- Ru6NbHf5 (space group Immm): DFT (r2SCAN) states at the Fermi level 0.35 per eV per atom
- Al12Cu7Y2 (space group P-3): DFT (r2SCAN) states at the Fermi level 0.30 per eV per atom